First-principles data

MgNbZnNi (space group F-43m) by r²SCAN -> resistivity ρ at 300 K 55.5 μΩ cm
HfSnS4 (space group P3m1) by PET-OMat-S+D3(BJ) (machine-learned potential) -> atomic volume 22.2 A^3/atom
SnPb3STeSe2 (space group Pmm2), +2% uniaxial strain along [100] by optB88-vdW (remark: without LO-TO splitting) -> highest Γ-point phonon frequency 169 1/cm
LiAlSiTe$_4$ (space group Pm) by r²SCAN+rVV10 -> ρ$_{calc}$ 4.46 g/cm³, ΔE vs. competing phases 77 meV atom⁻¹, cohesive energy per atom 3.32 eV atom⁻¹
CaAuAl$_3$ (space group I4mm) by r²SCAN -> unscreened Drude plasma energy 5.58 eV, lowest plasmon excitation energy 12.55 eV, plasmonic FOM (−Re ε/Im ε) at 633 nm 0.03, total solar absorptance of an opaque surface 39 %, T$_{vis}$ of a 10 nm film 20 %, hyperbolic spectral bandwidth Δ(ħω) 0.00 eV
SrGa$_2$Br$_4$ (space group C2/m) by r²SCAN+rVV10 -> effective electron mass in the b direction 0.51 m0, effective electron mass at 4° to the [10−1] direction 0.94 m0, electron mass 22° off the ab-plane normal 2.8 m0
AgAuF$_4$ (space group I4/mcm) by r²SCAN -> B/G 3.37, P-wave velocity V$_P$ 3.19 km s⁻¹, speed of sound (transverse waves) 1.47 km s⁻¹, average sound speed v$_{avg}$ 1.66 km s⁻¹, θ$_{Debye}$ 201 K, minimum lattice contribution to the thermal conductivity 0.57 W/m-K
ZnCr2O4 (space group Fd-3m) by r²SCAN+D4 -> unit-cell parameter a 8.300 angstrom [observed: a = 8.33 Å (H1_1 (spinel type), diffraction)]